We ran HISS on Y6AlGaN2 in No. 225 and found that its volume of the unit cell (40 atoms) is 852.7 Å³.

We ran r2SCAN on Ca2ThS3 in No. 164 and found that its volume of the unit cell is 138.1 Å³ and its number of formula units Z is 1.

We ran CHGNet 0.3.0 (machine-learned potential) on Cs2KMoF6 in Fm-3m and found that its volume of the unit cell is 832.5 Å³ and its number of formula units Z is 4.

We ran PET-MAD-S 1.6 (machine-learned potential) on In2SbBi in No. 122 and found that its volume of the unit cell (16 atoms) is 585.2 Å³.

When RbBaP in P63/mmc is calculated with MACE-MPA-0 (machine-learned potential), the volume of the unit cell is 198.1 Å³, the number of atoms in the cell is 6 and the volume per atom is 33.01 Å³.

When NiAuSe2 in No. 11 is calculated with r2SCAN, the volume of the unit cell (8 atoms) is 163.8 Å³ and the volume per atom is 20.48 Å³.

When MgCdZn4Se6 in No. 25 is calculated with r2SCAN, the volume of the unit cell (Z = 1) is 291.1 Å³.

When Ti2Cd in No. 139 is calculated with PET-OMAD-S (machine-learned potential), the volume of the unit cell (6 atoms) is 105.6 Å³.

We ran rVV10 on HfWSe4 in No. 10 and found that its volume of the unit cell is 139.0 Å³, its number of atoms in the cell is 6 and its volume per atom is 23.16 Å³.

We ran MACE-MPA-0 (machine-learned potential) on CdMgZn2O4 in No. 6 and found that its volume of the unit cell (8 atoms) is 107.1 Å³ and its volume per atom is 13.39 Å³.

When PtSi2 in Pnnm is calculated with PET-OMAD-S (machine-learned potential), the volume of the unit cell (6 atoms) is 94.53 Å³ and the volume per atom is 15.75 Å³.

We ran r²SCAN+rVV10 on KAlBr4 in No. 52 and found that its volume of the unit cell (Z = 4) is 779.3 Å³.

When Rb2CuFeCl6 in Fm-3m is calculated with r²SCAN+U, the volume of the unit cell (Z = 4) is 961.2 Å³.

When Rb3K3OS2 in No. 42 is calculated with BEEF-vdW, the volume of the unit cell is 1136 Å³, the number of formula units Z is 4 and the volume per atom is 31.56 Å³.

We ran r²SCAN+rVV10 on Pb3SnTe4 in No. 221 and found that its volume of the unit cell (Z = 1) is 268.9 Å³.

We ran r2SCAN on TiWN2 in No. 44 and found that its volume of the unit cell (8 atoms) is 78.32 Å³.